{"compound": "tetragonal InAlPI", "space_group": "P4mm", "method": "DFT-LDA", "volume of the conventional unit cell (4 atoms) [Å³]": 103.5}
{"compound": "tetragonal RaBr2 (radium bromide)", "space_group": "P4_2/mnm", "method": "r2SCAN+rVV10", "unit cell volume (6 atoms) [Å³]": 292.8}
{"compound": "tetragonal Nb2GeAs3", "space_group": "P-4m2", "method": "HSE", "volume of the unit cell (Z = 1) [Å³]": 102.3}
{"compound": "hexagonal Y3PtPd2Sn3", "space_group": "P-62m", "method": "r²SCAN", "cell volume (Z = 1) [Å³]": 195.5}
{"compound": "rhombohedral RbCd4As3", "space_group": "R-3m", "method": "r2SCAN+rVV10", "unit cell volume (hexagonal axes) [Å³]": 641.5, "number of atoms in the cell": 24}
{"compound": "tetragonal Tm5Os4Ge10", "space_group": "P4/mbm", "method": "r²SCAN", "unit-cell volume (38 atoms) [Å³]": 713.6}
{"compound": "rhombohedral TiTaCN", "space_group": "R3m", "method": "GGA-PBEsol", "volume of the unit cell (hexagonal axes, 12 atoms) [Å³]": 122.5}
{"compound": "monoclinic Ca3Ag6Sn4Si2", "space_group": "C2/m", "method": "HSE", "unit cell volume (Z = 2) [Å³]": 687.9}
{"compound": "monoclinic BaSr2Pd2Cd2", "space_group": "C2/c", "method": "PET-OMat-S (machine-learned potential)", "unit cell volume [Å³]": 872.2, "number of atoms in the cell": 28, "volume per atom [Å³]": 31.15}
{"compound": "TiRu2Sb", "space_group": "P4/mmm", "method": "PET-MAD-S 1.6 (machine-learned potential)", "unit cell volume (Z = 1) [Å³]": 61.90}
{"compound": "CoMn2ReO6", "space_group": "P-1", "method": "PBE+U", "cell volume [Å³]": 219.8, "number of formula units Z": 2}
{"compound": "hexagonal YTi3B8", "space_group": "P6/mmm", "method": "GGA-PBEsol", "cell volume V (Z = 1) [Å³]": 110.9}